Simulation summary

At the PET-MAD-S 1.6 (machine-learned potential) level, PdSbSe (Pmn2₁) shows a lowest zone-centre optic mode frequency (negative when imaginary) of 66.42 1/cm.
At the r²SCAN level, Zr2PdSb (P21/m) shows a number of electrons in occupied 5p states per Sb atom of 3.7 and a normalized first moment of the occupied Sb 5p projected density of states about EF of -3.71 eV.
According to HSE06, In₅As₃S₃ (Pmm2) has a theoretical Eg (direct) of 0.862 eV and a median optical transition energy of 4.739 eV.
At the r²SCAN level, the strontium silver zirconium sulfide Sr₂Ag₂ZrS₅ (C2/m) shows a distance to the convex hull of 13 meV per atom, an energy of cohesion of 4.54 eV atom⁻¹ and a volumetric mass density of 4.73 g/cm³.
According to r²SCAN, La2Ir4InSn3 (P-4m2) has a volume-normalized absorption cross section of a small nanosphere in water (400–700 nm) of 17 μm²/μm³ and a volume-normalized absorption cross section of a small nanosphere in water (700–1350 nm) of 6.1 μm²/μm³.
According to r2SCAN+rVV10, a vertical Bi₂Te₂Se/WSe₂ heterostructure of monolayers has an interlayer binding energy of 15.28 meV/Å^2 and an interlayer separation of 3.616 Å.
According to r²SCAN, ordered Ag₂Ga₂.₅Al₀.₅ (P2/m) has an optical dielectric constant (real part, 633 nm) of -26 and an ε2 at 633 nm of 23.
At the r²SCAN level, the scandium copper nitride Sc₃CuN (Cmcm) shows a D(EF) of 0.49 per eV per atom.
According to r2SCAN + spin-orbit coupling, holes in ordered Ba₀.₅Sr₀.₅O₂ (C2/m) has a thermopower S with 1e+18 carriers/cm³ at 900 K of 888 uV/K, a thermopower S with 1e+19 carriers/cm³ at 900 K of 690 uV/K, a thermopower S with 1e+20 carriers/cm³ at 900 K of 492 uV/K and a thermopower S with 1e+21 carriers/cm³ at 900 K of 299 uV/K.
At the HSE06 level, the random-alloy phase of GdTiₓMn₁₋ₓO₃ (x = 0.75) (Pnma) shows a theoretical band gap of 1.6 eV.
At the r2SCAN+rVV10 and r2SCAN level, the barium erbium silver selenide BaErAgSe₃ (Cmcm) shows a vibrational frequency with the highest IR intensity of 111 1/cm, an IR intensity of the most intense mode of 368 km/mol, a ΣI_IR of 1125 km/mol and a highest infrared-active longitudinal optical mode frequency of 199 1/cm.
According to GGA-PBEsol, a neutral zinc-on-indium antisite defect in Au₂Zn₂In intermetallic (I4/mmm) (supercell size: 25 atoms) has a mean density of states in a window of roughly ±0.4 eV centred on EF of 0.319 states/eV per atom.